Simulation summary

formula	symmetry	functional	result
rhombohedral Zn3GaN3	R3m	r2SCAN meta-GGA	conventional cell volume (hexagonal axes, 21 atoms) 243.2 Å³
BiSbSTe2	P2/m	r2SCAN+D3(BJ)	conventional cell volume (10 atoms) 308.6 Å³; volume per atom 30.86 Å³
tetragonal NbSiC2	P-4m2	DFT (PBEsol)	conventional cell volume 48.90 Å³; number of atoms in the cell 4
orthorhombic Bi2O2S	Pnnm	DFT (PBEsol)	conventional cell volume (10 atoms) 173.8 Å³
tetragonal GeSi2	I-4m2	r2SCAN meta-GGA	conventional cell volume (Z = 4) 250.7 Å³
GeTe	R-3m	rVV10	conventional cell volume (hexagonal axes) 360.4 Å³; number of atoms in the cell 12
BaMg2AgGe	I4mm	r2SCAN meta-GGA	conventional cell volume 255.9 Å³; number of formula units Z 2
orthorhombic TiMo5P2	I222	r2SCAN meta-GGA	conventional cell volume (32 atoms) 465.6 Å³; volume per atom 14.55 Å³
chalcopyrite CdSiAs2	-	r2SCAN meta-GGA	conventional cell volume (16 atoms) 383.5 Å³
RhPdZnGa	F-43m	r2SCAN meta-GGA	conventional cell volume (Z = 4) 219.3 Å³
orthorhombic KCoPbO4	Pnma	PBE+U	conventional cell volume 495.0 Å³; number of formula units Z 4
tetragonal KMgBi	P4/nmm	DFT (PBEsol)	conventional cell volume 198.0 Å³; number of atoms in the cell 6
YLu3B4	Cm	r2SCAN meta-GGA	conventional cell volume (Z = 2) 272.7 Å³
half-Heusler ScPdSb	-	SevenNet-l3i5+D3(BJ) (machine-learned potential)	conventional cell volume 249.2 Å³; number of formula units Z 4
Au8Ge	I4/mmm	r2SCAN meta-GGA	conventional cell volume 317.1 Å³; number of atoms in the cell 18
monoclinic Ta2Nb2AsP3	C2	PET-MAD-S 1.6 (machine-learned potential)	conventional cell volume 260.0 Å³; number of formula units Z 2; volume per atom 16.25 Å³